{"formula": "FeRuIrGe", "sg": "F-43m", "xc": "r2SCAN", "density [g/cm^3]": 12.95, "ΔE vs. competing phases [meV atom⁻¹]": 44, "cohesive energy Ec [eV/atom]": 5.70, "electronic density of states at the Fermi level N(EF) [per eV per atom]": 0.54}
{"formula": "amorphous Se-Sb-Te (15 at.% Sb and 10 at.% Te, balance Se)", "xc": "r2SCAN+rVV10", "remark": "a learned potential made the glass", "density [g/cm^3]": 4.82}
{"formula": "amorphous Si29.9Ca7.9O51N11.2", "xc": "r2SCAN+rVV10", "remark": "a learned potential made the glass", "density [g/cm^3]": 2.56}
{"formula": "amorphous hafnium scandium tantalum magnesium oxide (Hf0.49Sc0.24Ta0.19Mg0.08O1.895)", "xc": "r2SCAN+rVV10", "remark": "a learned potential made the glass", "density [g/cm^3]": 7.699, "Young modulus [GPa]": 130.022, "mean cationic coordination number ⟨CN⟩": 6.144, "mean bond length [Å]": 2.083, "formation energy E_f [eV/atom]": -3.551}
{"formula": "NiPd5Zn4", "sg": "P4/mmm", "xc": "r2SCAN", "density [g/cm^3]": 10.3}
{"formula": "Pt3AlO2", "sg": "P-3m1", "xc": "r2SCAN", "density [g/cm^3]": 14.81, "cohesive energy Ec [eV/atom]": 5.80, "electronic density of states at the Fermi level N(EF) [per eV per atom]": 0.638}
{"formula": "La2NiGeO6", "sg": "C2/m", "xc": "r2SCAN+U", "density [g/cm^3]": 7.13}
{"formula": "amorphous Sn-In-Ga-Zn-O (cation ratio Sn:In:Ga:Zn = 77:11:6:6)", "xc": "r2SCAN+rVV10", "remark": "a learned potential made the glass", "density [g/cm^3]": 6.504, "Young modulus [GPa]": 121.191, "mean cationic coordination number ⟨CN⟩": 5.743, "mean bond length [Å]": 2.068, "formation energy E_f [eV/atom]": -1.749}